{"compound": "melt-quenched amorphous Al₄₀O₆₀ (at.%)", "system": "Ni in an interstitial position (Niᵢ), mean over sites, Fermi level at the valence band's top, against fcc Ni", "method": "r2SCAN", "remark": "the same calculation in HSE06 failed its lab check; a learned potential made the glass", "formation energy of the defect with charge +3 [eV]": -1.08, "formation energy of the defect with charge +2 [eV]": -1.64, "formation energy of the defect with charge +1 [eV]": 0.08, "formation energy of the defect with charge 0 [eV]": 3.16}
{"compound": "melt-quenched amorphous Hf₃₃.₃₃O₆₆.₆₇ (at.%)", "system": "Mg atom occupying a Hf site (MgHf), mean over sites, Fermi level at the valence band's top, against hcp Mg and hcp Hf", "method": "r2SCAN", "remark": "the same calculation in HSE06 failed its lab check; a learned potential made the glass", "formation energy of the defect with charge 0 [eV]": 5.96, "formation energy of the defect with charge -1 [eV]": 7.31, "formation energy of the defect with charge -2 [eV]": 7.97}
{"compound": "rock salt rubidium chloride", "system": "Schottky-type pair of vacancies", "method": "r2SCAN", "formation energy with the defects far apart and fully ionised [eV]": 2.21}
{"compound": "melt-quenched amorphous La₄₀O₆₀ (at.%)", "system": "H atom occupying an O site (HO), mean over sites, Fermi level at the valence band's top, against H2 molecules and O2 molecules", "method": "HSE06", "remark": "this method failed its lab check; a learned potential made the glass", "formation energy of the defect with charge +1 [eV]": 0.97, "formation energy of the defect with charge 0 [eV]": 5.14}
{"compound": "melt-quenched amorphous Si₄₀N₄₀O₂₀ (at.%)", "system": "Cl in an interstitial position (Clᵢ), mean over sites, Fermi level at the valence band's top, against Cl2 molecules", "method": "r2SCAN", "remark": "the same calculation in HSE06 failed its lab check in oxides; a learned potential made the glass", "formation energy of the defect with charge +1 [eV]": 1.32, "formation energy of the defect with charge 0 [eV]": 1.62, "formation energy of the defect with charge -1 [eV]": 2.05}
{"compound": "amorphous TiO2", "system": "interstitial Br, mean over sites, Fermi level at the valence band's top, against solid Br2", "method": "r2SCAN", "remark": "the same calculation in HSE06 failed its lab check; a learned potential made the glass", "formation energy of the defect with charge +1 [eV]": 0.29, "formation energy of the defect with charge 0 [eV]": 2.57, "formation energy of the defect with charge -1 [eV]": 3.71}
{"compound": "amorphous HfAl2O5", "system": "N on O's site, mean over sites, Fermi level at the valence band's top, against N2 molecules and O2 molecules", "method": "r2SCAN", "remark": "the same calculation in HSE06 failed its lab check; a learned potential made the glass", "formation energy of the defect with charge +1 [eV]": 4.75, "formation energy of the defect with charge 0 [eV]": 5.40, "formation energy of the defect with charge -1 [eV]": 6.74}
{"compound": "melt-quenched amorphous Ta₂₈.₅₇O₇₁.₄₃ (at.%)", "system": "Te atom occupying a Ta site (TeTa), mean over sites, Fermi level at the valence band's top, against trigonal Te and bcc Ta", "method": "r2SCAN", "remark": "the same calculation in HSE06 failed its lab check; a learned potential made the glass", "formation energy of the defect with charge +1 [eV]": 6.05, "formation energy of the defect with charge 0 [eV]": 8.32, "formation energy of the defect with charge -1 [eV]": 9.50}
{"compound": "melt-quenched amorphous Al₂₈.₅₇Mg₁₄.₂₉O₅₇.₁₄ (at.%)", "system": "H atom occupying an O site (HO), mean over sites, Fermi level at the valence band's top, against H2 molecules and O2 molecules", "method": "r2SCAN", "remark": "the same calculation in HSE06 failed its lab check; a learned potential made the glass", "formation energy of the defect with charge +1 [eV]": 2.83, "formation energy of the defect with charge 0 [eV]": 6.86, "formation energy of the defect with charge -1 [eV]": 10.29}
{"compound": "rock salt cesium fluoride", "system": "Schottky-type pair of vacancies", "method": "RPA+ on HSE06's orbitals", "formation energy with the defects far apart and fully ionised [eV]": 1.87}
{"compound": "melt-quenched amorphous Te₃₃.₃₃O₆₆.₆₇ (at.%)", "system": "W atom occupying a Te site (WTe), mean over sites, Fermi level at the valence band's top, against bcc W and trigonal Te", "method": "r2SCAN", "remark": "the same calculation in HSE06 failed its lab check; a learned potential made the glass", "formation energy of the defect with charge +2 [eV]": -7.43, "formation energy of the defect with charge +1 [eV]": -5.06, "formation energy of the defect with charge 0 [eV]": -3.58, "formation energy of the defect with charge -1 [eV]": -1.31}
{"compound": "amorphous In2O3", "system": "interstitial H, mean over sites, Fermi level at the valence band's top, against H2 molecules", "method": "HSE06", "remark": "this method failed its lab check; a learned potential made the glass", "formation energy of the defect with charge +1 [eV]": -3.41}